Simulation summary

- Ca₂ScZrBi₄ (P2/m): r2SCAN+rVV10 Zr quadrupolar coupling magnitude 6.38 MHz, highest-frequency Zr NQR line 1.70 MHz
- BaAuAlGe₂ (I4mm): r²SCAN spectral position of the reflectivity minimum 410 nm, R_min at the reflectivity dip 46 %
- LaFeSi (P4/nmm): r²SCAN width of the magnon spectrum 472 meV
- Ca₅Si₂N₆ (C2/m): r²SCAN conduction-band effective mass along b 0.40 m_e, electron effective mass at 17° from the normal to the bc plane 2.0 m_e, electron mass 17° off the c-axis 14 m_e
- Mg2PtCu (P4/mmm): r²SCAN ω_p 7.05 eV, RMS Fermi velocity 9.30 ×10⁵ m/s, product of resistivity and mean free path 10.0 ×10⁻¹⁶ Ω m², lowest Drude plasma frequency 5.33 eV, maximum plasma frequency 7.76 eV, product of resistivity and electron mean free path along the most favourable axis 8.82 ×10⁻¹⁶ Ω m²
- HfMo3Fe8 (P3m1): r²SCAN magnetic polarization J 1.49 T, spin polarization at the Fermi level 16 %
- SrLaTiO₄ (Aem2): r2SCAN+U VB effective density of states at 300 K 5.9e+20 cm⁻³, energy separation to the next valence band of the same spin 0.00 eV
- Y₂ScRhPd₂Sn₃ (Amm2): r²SCAN spectral position of the reflectivity minimum 440 nm, R_min at the reflectivity dip 46 %